Computed values

[r2SCAN] Sr3PtIn3Sn2 [#189]: cell volume (Z = 1) = 250.3 Å³, volume per atom = 27.81 Å³
[MACE-MPA-0 (machine-learned potential)] Ag6ScAl5O12 [#162]: unit cell volume (Z = 1) = 286.7 Å³
[r2SCAN] In4SiS3 [P2/c]: unit cell volume (16 atoms) = 353.3 Å³
[PBE] zinc-blende AlP [F-43m]: unit cell volume = 167.4 Å³, number of atoms in the cell = 8
[PBEsol] Sr2InTaO6 [#87]: unit cell volume (Z = 2) = 265.5 Å³
[optB86b-vdW] SrPbSO6 [#149]: volume of the unit cell = 122.1 Å³, number of atoms in the cell = 9
[SevenNet-0 (machine-learned potential)] post-perovskite CaPtO3: conventional cell volume = 236.8 Å³, number of atoms in the cell = 20, volume per atom = 11.84 Å³
[HSEsol] strontium silicofluoride [#148]: cell volume (hexagonal axes, Z = 3) = 380.4 Å³, volume per atom = 15.85 Å³
[r2SCAN+SOC] Ta5Nb [Cmmm]: unit cell volume (Z = 2) = 216.4 Å³
[r2SCAN] LiScO2 [R-3m]: unit cell volume (hexagonal axes, 12 atoms) = 121.4 Å³
[PBE] MgZn3O4 [#31]: conventional cell volume = 197.5 Å³, number of formula units Z = 2
[MACE-MPA-0 (machine-learned potential)] In2Al3P5 [#44]: volume of the conventional unit cell = 458.0 Å³, number of atoms in the cell = 20
[HSE06] D022 VPd3 [I4/mmm] (remark: doubtful: the run may have ended in a false, metastable or unconverged electronic or spin state): unit-cell volume = 116.2 Å³, number of atoms in the cell = 8, volume per atom = 14.52 Å³
[r2SCAN+rVV10] TlAg3TiSe4 [P-43m]: conventional cell volume (Z = 1) = 253.1 Å³, volume per atom = 28.12 Å³
[LDA] TiGe [#187]: cell volume V = 161.0 Å³, number of formula units Z = 4, volume per atom = 20.13 Å³
[rSCAN] zinc monoxide [#136]: unit-cell volume = 99.08 Å³, number of atoms in the cell = 8